DFT results

| Formula | Theory | Formation energy [eV/atom] | experiment |
|---|---|---|---|
| zinc-blende HgSe | revTPSS | -0.2 | formation enthalpy = -60 kJ/mol (α, 298.15 K, third-law evaluation, gas flow vapour pressure) |